C7H8AgN3O4 [P-1] by hybrid DFT (HSE06) → calculated least direct gap 2.52 eV, calculated band gap with spin-orbit coupling 2.51 eV
Mn2IrS6 [P-1] by r2SCAN+rVV10 → net magnetic moment 0.0 μB per atom
La2RhZn16 [R3m] by DFT (r2SCAN) → reflectance (450 nm) 62 %, reflectance (550 nm) 64 %, reflectance (633 nm) 63 %, reflectance (650 nm) 63 %
Rb2HfAs2S6 [P-3] by r2SCAN+rVV10 shifted to the HSE06 gap → refractive index at 589 nm (across c) 2.84, refractive index at 589 nm (along c) 2.29
SrNi2As2 [I4/mmm] by derived from r2SCAN and from the RPA on formation and cohesion (on r2SCAN's orbitals) → disagreement between the RPA's formation energy and the functional's 0.06 eV per atom
Sr4PdAg [C2/c] by DFT (r2SCAN) → field gradient Vzz (Pd) 4.20 ×10²¹ V/m², field gradient's asymmetry (Pd) 0.81, quadrupole coupling size (Pd) 67.0 MHz, highest NQR line (Pd) 18.3 MHz, field gradient Vzz (Ag) 3.79 ×10²¹ V/m², field gradient's asymmetry (Ag) 0.23
TiNi2Al9 [P-1] by DFT (PBEsol) → density 3.880 g/cm³, mean distance to the nearest neighbour 2.597 Å, lattice constant a 5.491 Å, lattice constant b 5.914 Å, lattice constant c 6.217 Å, mean distance from Ni to its 12 nearest neighbours 2.704 Å
SrSn2Se4 [Fdd2] by revPBE+D3 (remark: it relaxed far from the starting structure) → formation energy -0.8 eV per atom
KGdSiSe4 [P21] by r2SCAN+rVV10 → electrons per atom (filled shells, K 3p) 6.0, band centre from the valence band top (filled shells, K 3p) -13.24 eV, electrons per atom (filled shells, Gd 5d) 1.7, electrons per atom (filled shells, Gd 4f) 7.1, band centre from the valence band top (filled shells, Gd 4f) -4.62 eV, electrons per atom (filled shells, Si 3p) 2.3
La2Ir4Sb3As [P-4m2] by DFT (r2SCAN) → calculated band gap 0.0 eV
(010) double perovskite Sr2HoRuO6 surface, O-terminated, with O and Sr beneath by DFT (r2SCAN) → surface energy 1.4 J/m²
Sr2Ti3O8 [Cmmm] by hybrid DFT (HSE06) → calculated least direct gap 3.43 eV, calculated band gap with spin-orbit coupling 3.04 eV, density 4.94 g/cm³, energy above competing phases 49 meV/atom